Calculated properties

With DFT-r2SCAN, we obtain for rhombohedral Pt$_6$PrB$_2$ in R-3m a cell volume (hexagonal axes) of 422.3 Å³, a number of atoms in the cell of 27 and a volume per atom of 15.64 Å³. Calculations on monoclinic Y$_4$BaSi$_5$O$_{17}$ in P2$_1$/m with DFT-r2SCAN yield a unit cell volume (Z = 2) of 723.1 Å³. Calculations on tetragonal ordered SnTe$_{0.5}$Se$_{0.5}$ in P4/mmm with PET-OMAD-S (machine-learned potential) yield a conventional cell volume (4 atoms) of 115.4 Å³. Calculations on Sr2YS3 in P-3m1 with DFT-r2SCAN yield a cell volume of 149.5 Å³ and a number of formula units Z of 1. With DFT-r2SCAN, we obtain for Zn7Ga2 in P-31m a cell volume of 135.7 Å³, a number of atoms in the cell of 9 and a volume per atom of 15.08 Å³. With DFT-PBEsol, we obtain for hexagonal TiSiC$_2$ in P6$_3$mc a conventional cell volume of 92.73 Å³ and a number of formula units Z of 2. Calculations on hexagonal AuSrSb in P-6m2 with BEEF-vdW yield a conventional cell volume of 267.2 Å³ and a number of formula units Z of 3. With DFT-r2SCAN, we obtain for tetragonal ordered Ba$_{0.5}$Sr$_{0.5}$LaAl$_2$O$_6$ in I4/mmm a unit cell volume of 446.2 Å³, a number of atoms in the cell of 40 and a volume per atom of 11.16 Å³.